First-principles data

crystal & space group & functional & ε$_{inf}$ & refractive index (RI) & birefringence & below-bandgap Fresnel reflectance & electronic polarizability α$_{e}$ [Å³ per formula unit] \\
\hline
SrAg2SiS4 & I222 & hybrid DFT (HSE06) & 5.42 & 2.33 & 0.192 & 0.159 & 25.0 \\
La$_{2}$SnO$_{2}$S$_{3}$ & Pnma & hybrid DFT (HSE06) & 5.43 & 2.33 & 0.117 & 0.160 & 23.7 \\